Q: What does HSE06 give for AgIn(SeO4)2 in C2/m?
A: The high-frequency dielectric constant ε∞ is 3.05, the real part of the refractive index is 1.75, the double refraction is 0.051, the sub-bandgap reflectance is 0.074 and the electronic polarisability is 17.0 Å³ per formula unit.

Q: What does r2SCAN give for RuSbO4 in P2/c?
A: The V/N is 11 Å³/atom.

Q: What does r2SCAN give for Ba3FeTiN4 in P2/c?
A: The V/N is 19 Å³/atom.

Task: estimate the r²SCAN+SOC result for SrPtTe in I4_1md.
Answer: V/N 27 Å³/atom

Q: What does HSE06 give for Y3InSe6 in Cmc2_1?
A: The calculated lowest direct bandgap is 2.49 eV and the calculated Eg (with SOC) is 2.29 eV.

Q: What does HSE06 with spin–orbit coupling give for electrons in AgCd2GaSe4 in Pm?
A: The thermopower S with 1e+18 carriers/cm³ at 900 K is -37 μV K⁻¹, the thermopower S with 1e+19 carriers/cm³ at 900 K is -57 μV K⁻¹ and the thermopower S with 1e+20 carriers/cm³ at 900 K is -70 μV K⁻¹.

Q: What does r2SCAN give for YCo2 in P6/mmm?
A: The plasma frequency is 2.50 eV, the √⟨v_F²⟩ is 4.05 ×10⁵ m/s, the product of resistivity and mean free path is 33.3 ×10⁻¹⁶ Ω m², the lowest free-carrier plasma energy is 1.17 eV, the highest plasma frequency ωp in any direction is 2.95 eV and the ρλ along the most favorable axis is 24.7 ×10⁻¹⁶ Ω m².

Q: What does r²SCAN+rVV10 give for La3CTe2 in C2/c?
A: The spectral width of the hyperbolic regime is 0.01 eV and the average interband ε₂ between 800 and 2500 nm is 2.7.

Task: estimate the r2SCAN result for Mn2Pd3Pt in Cmmm.
Answer: density of states at the Fermi level with spin-orbit coupling 0.37 per eV per atom

Q: What does r2SCAN give for Hf4RhPd3 in Pm (remark: metallic, and in good metals electrons carry most of the heat)?
A: The Pugh's ductility index (B/G) is 4.38, the longitudinal sound velocity is 3.99 km/s, the sound velocity vT (shear mode) is 1.67 km/s, the average sound velocity is 1.89 km/s, the Debye temp. is 213 K and the minimum lattice thermal conductivity is 0.59 W/mK.

Q: What does r²SCAN shifted to the HSE06 gap give for Rb2HPO4 in P2_1?
A: The RI at 589 nm (almost normal to the bc plane) is 1.53, the refractive index at 589 nm for light polarized along b is 1.53 and the refractive index at 589 nm at 8° to the c axis is 1.55.

Q: What does r2SCAN give for La2RhAgGa in P2_1/m?
A: The plasma frequency is 2.86 eV, the √⟨v_F²⟩ is 3.13 ×10⁵ m/s, the product of resistivity and mean free path is 20.9 ×10⁻¹⁶ Ω m², the lowest free-carrier plasma energy is 2.45 eV, the highest plasma frequency ωp in any direction is 3.18 eV and the ρλ along the most favorable axis is 17.7 ×10⁻¹⁶ Ω m².

Task: estimate the HSE06 with spin–orbit coupling result for Cu2HgSnTe4 in I-42m.
Answer: intrinsic Seebeck coefficient along the a axis at room temperature -150 μV K⁻¹, intrinsic Seebeck coefficient along the a axis at 600 K -123 μV K⁻¹, intrinsic Seebeck coefficient along the a axis at 900 K -100 μV K⁻¹, Seebeck tensor component Scc at room temperature without doping -91 μV K⁻¹, Seebeck tensor component Scc at 600 K without doping -83 μV K⁻¹ and Seebeck tensor component Scc at 900 K without doping -65 μV K⁻¹

Q: What does r2SCAN give for Cd2GeP4 in Pnma?
A: The Pugh's ductility index (B/G) is 2.19, the longitudinal sound velocity is 4.68 km/s, the sound velocity vT (shear mode) is 2.49 km/s, the average sound velocity is 2.78 km/s, the Debye temp. is 296 K and the minimum lattice thermal conductivity is 0.69 W/mK.

Task: estimate the r2SCAN result for Ag2Rh3Zn in P4/mmm.
Answer: ΔHf 0.1 eV per atom

Task: estimate the r2SCAN result for BaCr5S8 in C2/m.
Answer: dNN(Cr–S) 2.37 Å and dNN(Ba–S) 3.23 Å